Computed values

Q: What does PBEsol give for Ni3PdTe8 in C2/m?
A: The mean distance from the Ni site to its 6 nearest neighbours is 2.576 Å.